Calculated properties

H in an interstitial position in γ-tellurium(IV) oxide [P212121] was studied in r2SCAN with HSE06 band edges, where its transition level above valence band (+1/-1) equals 3.19 eV and its transition level below conduction band (+1/-1) equals 1.05 eV.
Ga-site Ti in IGZO [R3m] was studied in HSE06 hybrid DFT (remark: further charges may be stable), where its transition level above valence band (+1/0) equals 3.00 eV and its transition level below conduction band (+1/0) equals 0.03 eV.